DFT results

| Formula | Space group | Theory | Refractive index from the HSE06 hybrid functional | HSE06-calculated refractive-index anisotropy Δn |
|---|---|---|---|---|
| TiPoO$_{4}$ | Cmc2$_{1}$, no. 36 | HSE06, on the structure from r²SCANh, of the electrons alone, at long wavelengths | 2.351 | 0.073 |